Simulation summary

* In₄Al₂N₃As₃ (Pmm2): PBEsol conventional cell volume (12 atoms) 229.4 Å³
* CaGe (Cmcm): PBEsol volume of the unit cell 192.3 Å³, number of formula units Z 4
* Cs₂SnP₂ (Ibam): r2SCAN unit cell volume 755.1 Å³, number of formula units Z 4, volume per atom 37.76 Å³
* CuBe2AlSe4 (Pmn21): HSE06 unit cell volume (Z = 2) 310.4 Å³, volume per atom 19.40 Å³
* Ba₂CaC₆O₆N₆ (R-3): r2SCAN unit cell volume (hexagonal axes) 778.7 Å³, number of atoms in the cell 63
* V₃B₄ (Immm): HSE06 conventional cell volume (Z = 2) 116.0 Å³
* RuRh2Pd (P4/mmm): rev-vdW-DF2 unit-cell volume (4 atoms) 56.04 Å³
* BaZrO3 (I4/mcm): HSE06 unit-cell volume 294.8 Å³, number of formula units Z 4
* Ba16Zr3Ti12WO48 (R3m): r2SCANh cell volume V (hexagonal axes, 240 atoms) 3187 Å³, volume per atom 13.28 Å³
* TaB2 (Cmmm): PBEsol volume of the conventional unit cell 54.30 Å³, number of formula units Z 2, volume per atom 9.050 Å³
* Rh₂NiAl₃ (P2/m): r2SCAN+rVV10 cell volume (6 atoms) 76.43 Å³, volume per atom 12.74 Å³
* Ca₂Pd₆Ge₃ (P-62m): PBEsol cell volume V 196.7 Å³, number of formula units Z 1, volume per atom 17.88 Å³
* Sr₃La₂As₄ (Cmcm): r2SCAN volume of the conventional unit cell (36 atoms) 1180 Å³
* Ba₃Fe₂ZrO₉ (P-3m1): r2SCAN+U unit cell volume (15 atoms) 197.4 Å³
* LiNiF2 (C2/m): r2SCAN+U unit-cell volume 166.9 Å³, number of atoms in the cell 16, volume per atom 10.43 Å³
* Hf2MnO3 (P-62c): SOGGA11 unit cell volume 144.4 Å³, number of formula units Z 2
* Ti₂NiCu₃ (Fddd): r2SCAN unit cell volume (Z = 8) 614.4 Å³
* Sm₄Lu₂O₉ (C2/m): r2SCANh cell volume V 427.8 Å³, number of atoms in the cell 30
* CaAl₂Si₂O₈ (P-3): PBEsol cell volume (Z = 1) 166.7 Å³, volume per atom 12.83 Å³
* Au₃In₂Ga (Cmcm): r2SCAN unit cell volume (Z = 4) 499.7 Å³
* Ta3WS6 (R3): PET-MAD-S 1.6 (machine-learned potential) unit cell volume (hexagonal axes) 522.0 Å³, number of formula units Z 3
* BiSbO₄ (Cm): MACE-MPA-0 (machine-learned potential) cell volume V 188.0 Å³, number of formula units Z 2, volume per atom 15.67 Å³
* ScYAl₂O₆ (P-3m1): MACE-MPA-0+D3(BJ) (machine-learned potential) unit cell volume (Z = 1) 111.0 Å³
* Ti2VGeSi5 (C2): r2SCAN+SOC unit-cell volume (18 atoms) 247.7 Å³
* rhombohedral AgBiSe₂ (R-3m): PBEsol conventional cell volume (hexagonal axes, 12 atoms) 285.1 Å³, volume per atom 23.76 Å³
* Ca2Ag3AuIn2 (P-4m2): HSE06 unit cell volume 174.8 Å³, number of atoms in the cell 8
* Ba₅PtTl₂ (Fmmm): r2SCAN conventional cell volume 2636 Å³, number of atoms in the cell 64
* LaIBr₂ (Pmmn): r2SCAN+rVV10 volume of the unit cell 297.1 Å³, number of formula units Z 2
* Cu2Pa4O11 (C2/c): r2SCAN volume of the unit cell 1083 Å³, number of atoms in the cell 68
* TaNbN₂ (P-6): PET-OMat-S (machine-learned potential) unit cell volume 139.5 Å³, number of formula units Z 3, volume per atom 11.62 Å³
* GeSi₅C₂ (P3m1): TM volume of the conventional unit cell 115.9 Å³, number of formula units Z 1, volume per atom 14.49 Å³
* YScO3 (P3m1): PBEsol unit-cell volume (5 atoms) 60.32 Å³